DFT results

At the MACE-MPA-0 (machine-learned potential) level, fluorite-type platinum dialuminide in #225 shows a unit cell volume (Z = 4) of 208.8 Å³ and a volume per atom of 17.40 Å³.
According to r²SCAN, orthorhombic dicopper tin trisulfide in #44 has a unit cell volume (Z = 2) of 239.8 Å³.
At the PET-OMat-S (machine-learned potential) level, tetragonal TaHgCu in #129 shows a unit cell volume (6 atoms) of 105.9 Å³.
According to r2SCAN+rVV10, Cs5BaTaP4 in Cc has a unit cell volume of 1655 Å³ and a number of atoms in the cell of 44.
According to r²SCAN, barytocalcite BaCaC₂O₆ has a unit cell volume (20 atoms) of 266.8 Å³ and a volume per atom of 13.34 Å³.
According to r2SCAN+U+rVV10, Cs2MoI2Cl4 in I4/mmm has a unit cell volume (Z = 2) of 614.3 Å³ and a volume per atom of 34.13 Å³.
At the r²SCAN level, tetragonal SrLa₃Sc₂Mg₂Ge₄H₃ in #129 shows a unit cell volume (Z = 2) of 625.5 Å³ and a volume per atom of 20.85 Å³.
According to GGA-PBEsol, Rb2O in R-3m has a unit cell volume (hexagonal axes) of 568.7 Å³ and a number of atoms in the cell of 18.
At the GGA-PBEsol level, monoclinic PtPdNi₂Ge₄ in #6 shows a unit cell volume of 116.4 Å³ and a number of formula units Z of 1.
At the PET-MAD-S 1.6 (machine-learned potential) level, tetragonal CdSn₂Te₃ in #139 shows a unit cell volume (Z = 2) of 372.1 Å³ and a volume per atom of 31.01 Å³.
According to r²SCAN, tetragonal rubidium copper trichloride in #140 has a unit cell volume (Z = 4) of 482.9 Å³.
According to HSE06, monoclinic Cs₂LaBiS₄ in #10 has a unit cell volume (8 atoms) of 252.7 Å³.
According to r²SCAN, cubic Nb₆IrSi in #210 has a unit cell volume of 1074 Å³ and a number of atoms in the cell of 64.
At the PET-MAD-S 1.6 (machine-learned potential) level, trigonal MgBeZnTe₃ in #156 shows a unit cell volume of 168.8 Å³ and a number of formula units Z of 1.
According to r²SCAN, hexagonal MgHfTaN₃ in #187 has a unit cell volume of 130.3 Å³ and a number of formula units Z of 2.
At the SevenNet-l3i5 (machine-learned potential) level, Ta2O5 in Cmmm shows a unit cell volume of 198.1 Å³ and a number of atoms in the cell of 14.